Simulation summary

At the r2SCAN+rVV10 level, HgBr (I4/mmm) shows a unit cell volume (8 atoms) of 241.3 Å³. At the r²SCAN level, Sr5AuZn4 (No. 123) shows a cell volume V of 289.2 Å³ and a number of atoms in the cell of 10. At the r²SCAN level, Cu3Au4Ga (No. 51) shows a unit-cell volume of 239.0 Å³ and a number of atoms in the cell of 16. At the HSE level, KTaAs2 (No. 122) shows a unit-cell volume of 546.1 Å³ and a number of atoms in the cell of 16. At the MS-PBEl level, ZrSi2 (No. 63) shows a cell volume V of 200.5 Å³, a number of atoms in the cell of 12 and a volume per atom of 16.71 Å³. At the GGA-PBE level, NiAs-type TiAs shows a volume of the conventional unit cell of 71.17 Å³ and a number of atoms in the cell of 4. At the r2SCAN+SOC level, TiPt6Si4 (No. 187) shows a unit cell volume of 164.9 Å³ and a number of atoms in the cell of 11. At the rigid-ion Morse (force field) level, GeSi3O8 (No. 5) shows a volume of the unit cell (24 atoms) of 347.7 Å³. According to r²SCAN, MnTe2 (No. 58) has a unit-cell volume of 171.7 Å³ and a number of atoms in the cell of 6. According to vdW-DF-C09, Cd2Si2SbPAs2 (No. 5) has a unit cell volume (16 atoms) of 398.9 Å³. At the r2SCAN+rVV10 level, Ba4GeAs4 (No. 218) shows a unit cell volume (72 atoms) of 2406 Å³ and a volume per atom of 33.42 Å³. At the SevenNet-l3i5 (machine-learned potential) level, CaMgGe (F-43m) shows a volume of the unit cell (Z = 4) of 314.4 Å³ and a volume per atom of 26.20 Å³. According to CHGNet 0.3.0 (machine-learned potential), K2NaRhF6 (Fm-3m) has a unit cell volume of 616.0 Å³, a number of formula units Z of 4 and a volume per atom of 15.40 Å³. At the GGA-PBE level, BaSrHf2O6 (No. 121) shows a conventional cell volume of 288.8 Å³ and a number of atoms in the cell of 20. At the r2SCAN+rVV10 level, NaCa3C16Cl3 (No. 156) shows a unit cell volume (Z = 1) of 338.3 Å³ and a volume per atom of 14.71 Å³. According to HSE, RbLiSnBr5Cl (No. 1) has a volume of the conventional unit cell of 317.5 Å³ and a number of atoms in the cell of 9. According to r²SCAN, Ba6AgZn5 (Cmmm) has a volume of the unit cell (Z = 2) of 815.5 Å³. At the GGA-PBE level, TaIrCo2 (No. 123) shows a unit cell volume of 52.46 Å³, a number of atoms in the cell of 4 and a volume per atom of 13.11 Å³. According to vdW-DF2, Sc2AuGa3 (P3m1) has a unit cell volume of 121.8 Å³ and a number of atoms in the cell of 6. At the GGA-PBE level, HfNbRu2O8 (No. 12) shows a volume of the conventional unit cell of 278.5 Å³ and a number of formula units Z of 2. At the r²SCAN level, RuSi3 (P1) shows a unit cell volume (Z = 20) of 1245 Å³ and a volume per atom of 15.56 Å³. According to r²SCAN, TiTa2Ru5B2 (No. 127) has a volume of the conventional unit cell (20 atoms) of 258.2 Å³. At the BEEF-vdW level, As2Sb2S3Te3 (P2/m) shows a unit cell volume of 280.6 Å³, a number of atoms in the cell of 10 and a volume per atom of 28.06 Å³. According to GGA-PBE, Suzuki-type Na6MnCl8 has a unit cell volume of 1454 Å³ and a number of atoms in the cell of 60.